Calculated properties

| compound | symmetry | theory | result |
|---|---|---|---|
| Sr2OBr2 | Ibam | r2SCAN+rVV10 | c-axis hole effective mass 1.6 mₑ; hole effective mass along [100] 16 mₑ; hole effective mass along [010] 50 mₑ |
| perovskite GdTiO3 | - | r2SCAN+U | c-axis hole effective mass 7.9 mₑ; hole effective mass along [010] 8.1 mₑ; hole effective mass along [100] 9.2 mₑ |
| Rb3Y3HfS8 | R-3m | r2SCAN+rVV10 | effective hole mass parallel to the ab plane 0.61 mₑ; c-axis hole effective mass 11 mₑ |
| SrGa2P2 | P63/mmc | DFT (r2SCAN) | effective hole mass parallel to the ab plane 0.39 mₑ; c-axis hole effective mass 0.088 mₑ |
| KVO2(SO4)·3H2O | P21 | DFT (r2SCAN) | hole effective mass along [010] 26 mₑ; hole effective mass at 3° from the a axis 30 mₑ |
| Na2CaZnAs2 | Pmc21 | DFT (r2SCAN) | hole effective mass along [100] 0.22 mₑ; c-axis hole effective mass 1.0 mₑ; hole effective mass along [010] 17 mₑ |
| Na5AgO4 | C2/m | DFT (r2SCAN) | hole effective mass along [010] 7.4 mₑ; hole effective mass along a direction 8° from [101] 8.4 mₑ; hole effective mass along a direction 8° from [10−1] 28 mₑ |
| C2H8ONI | P-1 | r2SCAN+rVV10 | hole effective mass along [100] 0.67 mₑ; effective hole mass at 15 degrees from the direction perpendicular to the a–c plane 50 mₑ |